DFT results

We ran DFT-r2SCAN on Ta2Cr3Al [R-3m] and found that its unit-cell volume (hexagonal axes, Z = 3) is 251.6 Å³. When Co1 Ni1 Si2 [P2_1] is calculated with PET-OMat-S (machine-learned potential), the cell volume is 88.68 Å³ and the number of atoms in the cell is 8. We ran DFT-PBE on SnF2 [P41212] and found that its cell volume is 239.9 Å³ and its number of formula units Z is 4. When B4 Mn15 Tb5 [P4/mmm] is calculated with DFT-PBE, the unit cell volume (24 atoms) is 349.2 Å³ and the volume per atom is 14.55 Å³. We ran BEEF-vdW on Cd1 Cu2 Ge1 S3 Se1 [Cm] and found that its unit cell volume (Z = 2) is 347.5 Å³. We ran DFT-HSE06 on Be1 Cu4 S7 Si2 [Cc] and found that its conventional cell volume is 966.6 Å³ and its number of atoms in the cell is 56. When post-perovskite CaIrO3 is calculated with r²SCAN+rVV10, the cell volume (20 atoms) is 223.6 Å³. When stannite-type Ag2ZnGeS4 is calculated with DFT (LDA), the volume of the conventional unit cell is 322.7 Å³ and the number of atoms in the cell is 16.